Simulation summary

At the HSE06 + spin-orbit coupling level, electrons in ordered MoSe1.5S0.5 [P3m1, No. 156] shows a Seebeck coefficient (1e+18 cm⁻³ doping, 300 K) of -521 μV/K, a Seebeck coefficient (1e+19 cm⁻³ doping, 300 K) of -324 μV/K, a Seebeck coefficient (1e+20 cm⁻³ doping, 300 K) of -142 μV/K and a Seebeck coefficient (1e+21 cm⁻³ doping, 300 K) of -59 μV/K.
According to DFT-HSE06, Zn2SiO4 (zinc orthosilicate) [Cmmm, No. 65] has a heat of formation of -1.94 eV per atom. In the lab, Zn2SiO4 (willemite, R-3) shows a formation enthalpy of -1636.5 kJ/mol (298 K).
According to r²SCAN+rVV10, a neutral H interstitial in MnFeBr4 [R-3m] (24-atom cell, from the pure elements) (remark: doubtful: the cell, or its vacuum, may be too small for this result) has an E_form of 1.14 eV.
At the DFT-r2SCAN level, GdTa3O9 [P-1, No. 2] shows an average Bader volume of Gd of 13.8 Å³, an average Bader volume of Ta of 9.1 Å³ and an average Bader volume of O of 14.5 Å³.
According to DFT-PBEsol, PdGe4 [P3121, No. 152] (remark: doubtful: the average over energy may be far from the value at the Fermi level itself, and can even change the other way) has a mean density of states in a window of roughly ±0.4 eV centred on E_F of 0.338 states/eV per atom.
At the DFT-r2SCAN level, Ti3NbGa2N2 [P3m1, No. 156] shows a L* of 79, a CIE a* of -5, a CIELAB yellow-blue coordinate b* of 2 and a chroma C* of 5.
According to r²SCAN+rVV10, Zn3BeTe4 [I-42m, No. 121] (temperature: 300) has a largest principal value of the r2SCAN BTE lattice thermal conductivity tensor at 300 K of 16.17 W/(m K), a lattice contribution to the thermal conductivity at 300 K (directional average, single isotope per element, r2SCAN + BTE) of 16.53 W/(m K), a four-phonon scattering rate of heat-carrying phonons normalized to their total rate at 300 K (Boltzmann equation, r2SCAN functional) of 14.2 %, a phonon MFP at 50% of cumulative κ_L at 300 K from the Boltzmann transport equation with r2SCAN of 349.5 nm, a κ_ph,a (300 K, r2SCAN BTE) of 16.17 W/(m K) and a r2SCAN lattice thermal conductivity κ_L in the b direction at 300 K from the phonon Boltzmann equation of 16.17 W/(m K).
At the DFT-r2SCAN level, melt-quenched amorphous As15Ge38Se24Te23 (remark: a learned potential made the glass) shows a static dielectric constant of 19.848.
According to DFT (LDA), the (110) surface of Y3Ru2Au [P4/mmm, No. 123] (7.2 Å thin film) has a calculated bandgap of 0.00 eV.
At the r²SCAN+rVV10 level, RbEu2I5 [P21/c, No. 14] shows an electron effective mass m_e* along the b direction of 1.2 m_e, an electron mass 13° off the a-axis of 1.7 m_e and an electron effective mass in a direction tilted 13 degrees from the perpendicular to the ab plane of 1.7 m_e.
At the r²SCAN+rVV10 level, RbMnPaSe4 [P21/m, No. 11] shows a calculated lowest direct bandgap of 0.65 eV and a calculated band-gap energy (incl. SOC) of 0.48 eV.
According to DFT-r2SCAN, Mg6AgSn [P4/mmm, No. 123] has an Ag 4d projected DOS at the Fermi level (states/eV per Ag atom) of 0.038, a Sn 5s projected DOS at the Fermi level (states/eV per Sn atom) of 0.028 and a Sn 5p projected DOS at the Fermi level (states/eV per Sn atom) of 0.39.
At the TM level, AlSH [P-6m2, No. 187] shows a mean density of states in a window of roughly ±0.2 eV centred on E_F of 0.145 states/eV per atom.
At the r²SCAN+rVV10 level, ScSiSe3 [R-3, No. 148] (600 K) shows a single-grain lattice thermal conductivity κ_l (a axis, 100 nm grain) of 3.7 W/(m K), a b-axis lattice thermal conductivity of a single 100 nm grain of 3.7 W/(m K) and a lattice thermal conductivity along the c axis within a single 100 nm grain of 0.53 W/(m K).
At the a hydrogen-like model (on r²SCAN+rVV10's band mass) level, a Bi dopant on a Pb site (BiPb) in PbS (lead monosulfide) [Pnma, No. 62] (remark: a hydrogen-like estimate) shows a deepest defect level measured from the nearest band edge of 0.00 eV and a dopant donor level below the CBM of 0.00 eV.
At the DFT-HSE06 level, ilmenite-type magnesium metastannate [R-3, No. 148] shows a calculated lowest direct bandgap of 4.77 eV and a calculated band-gap energy (incl. SOC) of 4.56 eV. When MgSnO3 (phase not stated) is measured, the optical gap is 3.38 eV (film, direct allowed, spray-deposited from 1:1 Mg:Sn solution, annealed at 500 C, Tauc plot).
According to HSE06, of the electrons alone, at long wavelengths, BaTiOF4 [Pbcm, No. 57] has a birefringence Δn of 0.167 and a refractive index n of 1.675.
According to r²SCAN+rVV10 and r²SCAN, ordered BaSe0.2S0.8 [Immm, No. 71] has a Fröhlich α (holes) of 3.01, a polaron binding energy E_p (holes) of 93 meV and a mean LO phonon frequency ω_LO of 30 meV.
At the r²SCAN with HSE06 band edges level, Sn vacancy in Sn5W8O22 [P63/m] (site 4f at 1/3 2/3 0.07, in the growth that favours it most) shows a ΔE_f(q = -2) with the Fermi energy at the VBM of 4.33 eV.
According to DFT-r2SCAN, interstitial O (O_i) in α-quartz silicon(IV) oxide has a (+/0) level relative to the valence band maximum of 0.28 eV, a (0/-) level relative to the valence band maximum of 3.10 eV and a (-/2-) level relative to the valence band maximum of 3.79 eV.
According to r²SCAN+rVV10, Rb3BP2 [C2/c] (at 300 K) has a 50% quantile of the κ_L-weighted phonon frequency distribution of 25 cm^-1 and a 90% quantile of the κ_L-weighted phonon frequency distribution of 67 cm^-1.
At the DFT-r2SCAN level, Ba3CaRu2O9 [P63/mmc, No. 194] shows a net magnetization of 0.00 μ_B/atom.
At the DFT-HSE06 level, CaAl2Si6O16 [P1, No. 1] shows a calculated bandgap of 6.40 eV.
According to r²SCAN+rVV10 shifted to the HSE06 gap, CsBiMnSe3 [Cmcm, No. 63] has a calculated absorption onset relative to the band gap of 0.10 eV, a direct contribution to the absorption coefficient at 589 nm of 4.9 per μm and a maximum theoretical PV efficiency for a 0.5-micrometer-thick absorber (direct absorption only) of 28.5 %.
At the r²SCAN+rVV10, with HSE06's ε∞ level, Gd3AlO6 [Cmc21, No. 36] shows a low-frequency dielectric constant of 13.8.
According to DFT-r2SCAN, Ti5VC3 [P31m, No. 157] (remark: without LO-TO splitting) has a highest-frequency Γ mode without LO–TO splitting of 661 cm^-1.
According to DFT-r2SCAN, Y4NiIr3 [Pmmm, No. 47] has a DOS at the Fermi level of 0.42 per eV per atom.
According to r²SCAN with HSE06 band edges, a Pt2Ge/GaAs (100) Schottky contact (remark: this method failed a lab check: a barrier's change between two contacts on one III–V crystal; this method failed a lab check: a barrier's change between two nitrides or other such compounds on Si or Ge) has an E_c − E_F at the interface of 0.82 eV and an E_F − E_v at the interface of 0.40 eV.
At the r²SCAN+U level, Cs4Pb3PuBr12 [C2/m, No. 12] shows a DOS at the Fermi level of 0.21 per eV per atom.
At the DFT-r2SCAN level, the (321) surface of Be7B3 [Im-3m, No. 229] (remark: perhaps lowered by a distortion) shows a surface energy of 1.09 J m⁻².
According to DFT-r2SCAN, Zr3Ru4Sn [R-3m, No. 166] has a band gap pressure coefficient of -16.8 meV/GPa, a calculated ∂E_g/∂(ln V) of 3.35 eV, a calculated derivative of the smallest direct gap with respect to ln V of 3.35 eV and a modulus of hydrostatic compression of 199 GPa.
At the r²SCAN+rVV10 level, Tl2Au2ThTe4 [C2/m, No. 12] shows a valence-band separation E_v1 − E_v2 of 0.30 eV.